TaO(AsO4) in Pnma by r2SCAN -> energy gain on self-trapping of an excess electron 0.37 eV, electron polaron level below the CBM 0.96 eV, energy gain from electron self-localization on a metal or metalloid atom 0.37 eV
orthorhombic Bi2WO6 in Pca2_1, orthorhombic by r2SCAN -> energy gain on self-trapping of an excess electron 0.18 eV, electron polaron level below the CBM 0.92 eV